1. Br3 Hg3 Sb2 Tl1 [Pbcm]: r2SCAN+rVV10 hole effective mass along the b axis 0.25 m₀, c-axis hole effective mass 0.26 m₀, hole effective mass along a 1.1 m₀
2. sodium lead mercury chloride Na2PbHgCl6 [R3]: r2SCAN+rVV10 hole effective mass in the ab plane 2.2 m₀, c-axis hole effective mass 1.5 m₀
3. C13H11Cl2N3O3 [P2_1]: r2SCAN+rVV10 hole effective mass along a 1.9 m₀
4. Cl4 F2 Os1 Tl2 [C2/m]: r2SCAN+rVV10 hole effective mass along the b axis 3.6 m₀, valence-band hole effective mass at an angle of 15° to a 5.0 m₀, hole effective mass at 15° from the normal to the ab plane 26 m₀
5. barium magnesium hafnium selenide Ba2MgHfSe5 [Cmc2_1]: r2SCAN+rVV10 hole effective mass along the b axis 1.0 m₀, c-axis hole effective mass 1.5 m₀, hole effective mass along a 2.1 m₀
6. Mn1 O6 Te1 Ti1 [P-31c]: r2SCAN+U hole effective mass in the ab plane 4.6 m₀, c-axis hole effective mass 7.8 m₀
7. KCo(SeO4)2 [C2/m]: r2SCAN+U valence-band hole effective mass at an angle of 6° to a 4.0 m₀, hole effective mass along the b axis 5.1 m₀, hole effective mass at 6° from the normal to the ab plane 22 m₀
8. O4 Te1 Zn1 [C2/c]: DFT (r2SCAN) valence-band hole effective mass at an angle of 6° to a 1.4 m₀, hole effective mass at 6° from the normal to the ab plane 16 m₀, hole effective mass along the b axis 16 m₀
9. zinc protactinium plutonium oxide Zn2PaPuO8 [Cmmm]: DFT (r2SCAN) hole effective mass along the b axis 0.73 m₀, c-axis hole effective mass 6.0 m₀, hole effective mass along a 12 m₀
10. SrLaAgTeS2 [Cmcm]: r2SCAN+rVV10 hole effective mass along a 0.24 m₀, c-axis hole effective mass 1.8 m₀, hole effective mass along the b axis 12 m₀
11. C16H12N6Pd [P2_1/c]: r2SCAN+rVV10 hole effective mass along the b axis 8.8 m₀, c-axis hole effective mass 26 m₀
12. cesium niobium chloride Cs3NbCl7 [P4/mbm]: r2SCAN+rVV10 c-axis hole effective mass 6.5 m₀
13. potassium cerium uranium selenide K3CeU2Se6 [C2/m]: r2SCAN+rVV10 hole effective mass along a 2.3 m₀, hole effective mass along the b axis 2.3 m₀
14. potassium silver plutonium telluride KAgPuTe3 [Cmcm]: r2SCAN+rVV10 c-axis hole effective mass 1.1 m₀, hole effective mass along a 1.5 m₀, hole effective mass along the b axis 48 m₀
15. Fr4OsO4 [I4/m]: r2SCAN+rVV10 hole effective mass in the ab plane 17 m₀, c-axis hole effective mass 22 m₀
16. P2 Pd3 S2 Se6 [P-3m1]: r2SCAN+rVV10 hole effective mass in the ab plane 1.8 m₀, c-axis hole effective mass 1.9 m₀
17. La3TcO7 [Cmcm]: DFT (r2SCAN) c-axis hole effective mass 3.2 m₀, hole effective mass along a 6.0 m₀, hole effective mass along the b axis 13 m₀
18. Bi2 F1 La1 O4 [P4/mmm]: DFT (r2SCAN) hole effective mass in the ab plane 2.2 m₀, c-axis hole effective mass 0.90 m₀
19. lanthanum magnesium zinc selenide La2MgZnSe5 [Cmc2_1]: DFT (r2SCAN) hole effective mass along the b axis 0.44 m₀, c-axis hole effective mass 1.1 m₀, hole effective mass along a 1.4 m₀
20. CsTmZnTe3 [Cmcm]: r2SCAN+rVV10 hole effective mass along a 0.18 m₀, c-axis hole effective mass 1.1 m₀, hole effective mass along the b axis 2.6 m₀
21. Br2 Fr5 H3 [C2/m]: r2SCAN+rVV10 hole effective mass mh* at 7° from the (100) normal 2.7 m₀, hole effective mass along the b axis 3.6 m₀, effective hole mass along a direction tilted 7° from the c axis 48 m₀
22. Na3Sr2EuBiP2 [Amm2]: r2SCAN+rVV10 hole effective mass along a 2.9 m₀
23. Na4Pm3YS8 [R-3m]: DFT (r2SCAN) hole effective mass in the ab plane 1.5 m₀, c-axis hole effective mass 1.1 m₀
24. Cl1 O8 Se2 Y3 [Pnma]: DFT (r2SCAN) hole effective mass along the b axis 1.9 m₀, hole effective mass along a 8.2 m₀, c-axis hole effective mass 13 m₀
25. Li14 N6 O3 P2 [P-3]: DFT (r2SCAN) hole effective mass in the ab plane 2.2 m₀
26. RbPuWO6 [Imma]: DFT (r2SCAN) hole effective mass along the b axis 3.2 m₀, c-axis hole effective mass 8.8 m₀, hole effective mass along a 14 m₀
27. Ir1 S1 Si1 [P2_1]: DFT (r2SCAN) hole effective mass along the b axis 0.44 m₀, effective hole mass along a direction tilted 6° from the c axis 0.54 m₀, hole effective mass mh* at 6° from the (100) normal 1.3 m₀
28. C12H8AgF6N6P [P-1]: r2SCAN+rVV10 hole effective mass along the b axis 0.55 m₀
29. O2 S1 Sc1 Y1 [P4mm]: DFT (r2SCAN) hole effective mass in the ab plane 0.88 m₀, c-axis hole effective mass 3.2 m₀
30. Ca2 Cl2 S1 [R-3m]: r2SCAN+rVV10 hole effective mass in the ab plane 1.2 m₀
31. cesium gold iodide Cs5AuI4 [I4/m]: r2SCAN+rVV10 hole effective mass in the ab plane 29 m₀, c-axis hole effective mass 1.2 m₀
32. magnesium mercury selenide MgHgSe2 [Pna2_1]: r2SCAN+rVV10 hole effective mass along the b axis 1.1 m₀, hole effective mass along a 1.4 m₀, c-axis hole effective mass 1.7 m₀